Calculations on SnZn4S5 (Imm2) with HSE06 yield a unit cell volume of 442.7 Å³ and a number of atoms in the cell of 20.

With r²SCAN, we obtain for W2SeS3 (Cmce) a unit cell volume of 950.4 Å³ and a number of atoms in the cell of 48.